Computed values

## MgHgSi2P4 in I-4
r2SCAN + SOC results
undoped a-axis Seebeck coefficient at 900 K: -569 μV K⁻¹
thermoelectric power of the undoped crystal parallel to the c axis at 900 K: -378 μV K⁻¹

## RaYCuSe3 in Cmcm
r2SCAN + SOC results
spin-orbit split-off energy: 0.23 eV
VB spin splitting: 0.00 meV
k-linear spin-splitting coefficient of the valence band: 0.00 eV Å
conduction band spin-splitting energy: 0.00 meV
spin-splitting parameter α of the conduction band: 0.00 eV Å

## Ca3PtAl3Sn2, (10-10) thin film, film thickness ~12 Å, plane indexed on the ordered lattice, Mg replacing the outermost Ca atoms
DFT-r2SCAN results
vacuum work function: 4.26 eV

## Y5Co2In4 in Pbam
DFT-r2SCAN results
PDOS(E_F) of yttrium 4d orbitals per eV per atom of Y: 0.58
PDOS(E_F) of cobalt 3d orbitals per eV per atom of Co: 0.48
PDOS(E_F) of indium 5s orbitals per eV per atom of In: 0.023
PDOS(E_F) of indium 5p orbitals per eV per atom of In: 0.32

## C8H15NO6 in P21
r2SCAN+rVV10 results
splitting of the top two valence bands: 0.00 eV

## Ni4Ta2O9 in P-3c1
DFT-HSE06 results
ion-clamped dielectric constant: 4.55
refractive index: 2.13
Δn: 0.040
sub-gap reflectivity R: 0.131
electronic polarizability α_e: 20.6 Å³ per formula unit

## CoSnAs in P21/c
the learned potential PET-OMATPES, at its own relaxed structure and not DFT's results
mean atomic volume of the MLFF-optimized structure: 17.76 Å^3/atom
E_f (MLIP energies, MLIP-relaxed geometries): -0.116 eV/atom
machine-learned force field energy above the hull of competing phases at MLFF-optimised geometries: 36 meV per atom

## Co(111) (Fm-3m)/YGa2(0001) (P6/mmm) interface
r2SCAN+rVV10 results
W_sep: 3.39 J m-2
shortest distance across the interface: 2.55 Å
contact potential difference Φ(Co) − Φ(YGa2): 0.944 eV

## RaPb2BrF5 in P4/nmm
r2SCAN shifted to the HSE06 gap + SOC results
E_onset (direct absorption, α = 1/μm): 4.16 eV
calculated optical absorption onset relative to E_g: 0.27 eV
E_onset (direct absorption, α = 10/μm): 4.58 eV
direct absorption coefficient at 589 nm: 0.00 per μm
ideal solar conversion efficiency of a 0.5 micron thick PV cell without phonon-assisted absorption: 0.0 %

## K2CdSnI6 in R3, (0001) biaxial strain, ε = -1%
DFT-r2SCAN results
electron effective mass m*: 0.36 m0

## MgAg2MnO4 in P2/m, (001) biaxial strain, ε = -2.25%
HSE12s results
magnetic moment: 0.38 μ_B/atom

## AgGaGe2Se6 in Cc
r2SCAN+rVV10 shifted to the HSE06 gap results
calculated optical absorption onset relative to E_g: 0.05 eV
E_onset (direct absorption, α = 10/μm): 2.90 eV
direct absorption coefficient at 589 nm: 0.00 per μm
ideal solar conversion efficiency of a 0.5 micron thick PV cell without phonon-assisted absorption: 17.1 %